Simulation summary

Formula	Space group	System	Functional	Remark	Result
Ca2IrB	R3m, No. 160	-	r2SCAN+rVV10	-	average Bader charge of Ir -1.66 e; average Bader charge of B -0.09 e
Sr2Cu2O5	Pbam, No. 55	300 K	r²SCAN	-	phonon thermal conductivity 3.0 W/mK; monoisotopic lattice thermal conductivity 3.0 W/mK; κL at 100 nm grain size 2.5 W/mK; phonon thermal diffusivity 1.1 mm²/s; volumetric specific heat at constant volume 2.85 MJ/(m³ K); anharmonic phonon linewidth as a percentage of phonon frequency (weighted by heat capacity) 4.1
InTi5S8	C2/m	-	r²SCAN	-	In 5s PDOS at EF (states/eV/In atom) 0.024; In 5p PDOS at EF (states/eV/In atom) 0.13; Ti 3d PDOS at EF (states/eV/Ti atom) 0.94; S 3p PDOS at EF (states/eV/S atom) 0.074
ScV2Ga4	I4/mmm	-	r²SCAN	-	theoretical band gap 0.0 eV
Tl3Sr2PaO6	C2/m	-	r²SCAN	-	electric field gradient (EFG) Vzz at strontium nuclei 7.37 ×10²¹ V/m²; EFG asymmetry parameter η at the Sr site 0.42; unsigned quadrupole coupling constant (QCC) of Sr 54.4 MHz; highest nuclear quadrupole resonance frequency of strontium 8.93 MHz; electric field gradient (EFG) Vzz at protactinium nuclei 28.9 ×10²¹ V/m²; EFG asymmetry parameter η at the Pa site 0.47
Ir2S3	Pbcn	(010) surface, 12.0 Å film	r2SCAN+SOC	doubtful: it includes the strain energy of another functional's geometry	γ_surf 1.4 J/m2
La8As3P3N	R-3m, No. 166	-	r2SCAN+rVV10	-	5d orbital population per La atom (occupied states) 1.9; band center ε_5d − EF of occupied La states -2.50 eV; 4f orbital population per La atom (occupied states) 0.2; band center ε_4f − EF of occupied La states -1.99 eV; 4s orbital population per As atom (occupied states) 1.5; band center ε_4s − EF of occupied As states -10.24 eV
C5H11N2O5P	P-1	-	r2SCAN+rVV10	-	VB1–VB2 splitting 0.27 eV
WMoTeSe3	P-6m2, No. 187	-	r2SCAN+rVV10	-	n-type DOS effective mass 1.3 m₀; NC (300 K) 3.9e+19 cm^-3; gap to the next-higher conduction band 0.27 eV; effective mass of holes 0.94 m₀; mdh* 2.4 m₀; Nv at room temperature 9.4e+19 cm^-3
Au2Sb3Xe2F19	P-1, No. 2	-	r2SCAN+rVV10 shifted to the HSE06 gap	-	n(0) 2.02; high-frequency relative permittivity 4.09; Δn (long-wavelength limit) 1.050; birefringence Δn at 589 nm 1.855; photon energy at which the direct absorption coefficient reaches 1 μm⁻¹ 1.45 eV
YTaB4	P6/mmm	-	Eliashberg theory (on r2SCAN's linear response, with PBEsol's spin-orbit correction)	-	electronic heat capacity coefficient calculated with r2SCAN, after any correction for spin-orbit interaction 2.48 mJ/(mol K²); Tc (anisotropic Eliashberg, r2SCAN, any SOC correction included) 0.0 K; λ 0.21; isotropic Eliashberg Tc (r2SCAN, SOC-corrected where applicable) 0.0 K; λ × mean-squared phonon energy from r2SCAN (SOC correction included, if any) 669 meV²; logarithmically averaged phonon energy ħω_log 39.5 meV
Cu3Ti	Fm-3m, No. 225	-	r²SCAN	-	volume per atom 13 Å3/atom